First-principles data

| crystal | symmetry | theory | result |
|---|---|---|---|
| ordered BaIn0.8Ga0.2 | P4/mmm | DFT (r2SCAN) | energy above hull 66 meV/atom; cohesive energy 2.76 eV/atom; states at Fermi level 0.07 per eV per atom; unenhanced Sommerfeld coefficient 0.34 mJ/(mol K²); density 5.25 g/cm³ |
| CoPt6In | P4/mmm | DFT (r2SCAN) | energy above hull 13 meV/atom; cohesive energy 5.42 eV/atom; states at Fermi level 0.77 per eV per atom; unenhanced Sommerfeld coefficient 14.56 mJ/(mol K²); density 18.17 g/cm³; formation energy with spin-orbit coupling -0.246 eV/atom |